[r2SCAN] Y7Rh3 (P6_3mc, #186), V_Y[0] center (site 1 of 3), 40-atom cell: mean outward NN displacement Δr around the defect = -0.737 Å, maximum host-atom displacement = 0.737 Å
[r2SCAN] CaYAgIn (F-43m, #216), V_Ag[0] center, 32-atom cell: mean outward NN displacement Δr around the defect = -0.003 Å, maximum host-atom displacement = 0.035 Å
[r2SCAN] Pt3Ag5 (P4/mmm), neutral Ag vacancy (site 1 of 3), 32-atom cell: mean outward NN displacement Δr around the defect = -0.022 Å, maximum host-atom displacement = 0.037 Å
[r2SCAN] BaScV2O8 (P-3m1, #164), Sc_V[0] center, 36-atom cell: mean outward NN displacement Δr around the defect = 0.241 Å, maximum host-atom displacement = 0.543 Å